First-principles data

According to r2SCAN, monoclinic In2Hf2O7 (indium hafnium oxide) [C2/m, No. 12] has a unit cell volume (22 atoms) of 330.8 Å³ and a volume per atom of 15.04 Å³. At the r2SCAN level, tetragonal Nb6C (niobium carbide) [P4/mmm, No. 123] shows a unit-cell volume (Z = 1) of 114.7 Å³ and a volume per atom of 16.38 Å³. According to PET-MAD-S 1.6 (machine-learned potential), tetragonal Cs2SiCl5Br [I4mm, No. 107] has a volume of the conventional unit cell of 557.5 Å³ and a number of atoms in the cell of 18. At the GFN1-xTB (tight binding) level, monoclinic GaAlP2 (gallium aluminum phosphide) [P2/m, No. 10] shows a cell volume V of 184.3 Å³ and a number of formula units Z of 2.